Calculated properties

At the r2SCAN+rVV10 level, a BeSiAsP(102) slab [#24] shows a surface energy per unit area of 1.28 J/m².

At the DFT-r2SCAN level, a Ni3Ir2(10-11) slab [#166] (4.5 Å thick film) shows a surface energy per unit area of 2.67 J/m².

According to SOGGA, the (100) surface of Pt2CuZn [I4/mmm] (9.9 Å film) (remark: doubtful: it includes the strain energy of another functional's geometry) has a surface energy per unit area of 2.11 J/m².

According to r2SCAN+rVV10, the (100) surface of In3SbS6 [P21/m] has a surface energy per unit area of 0.41 J/m².

According to DFT-r2SCAN, a ScCu3Se3(10-11) slab [#148] has a surface energy per unit area of 0.42 J/m².

At the r2SCAN+SOC level, the (10-10) surface of Sc3FeIn3Ge2 [P-62m] (6.1 Å film) (remark: doubtful: it includes the strain energy of another functional's geometry) shows a surface energy per unit area of 0.93 J/m².

At the DFT-r2SCAN level, a Ga2CuPd6(001) slab [#136] shows a surface energy per unit area of 1.53 J/m².

According to DFT-r2SCAN, the (100) surface of NbVO5 [Pnma] has a surface energy per unit area of 0.47 J/m².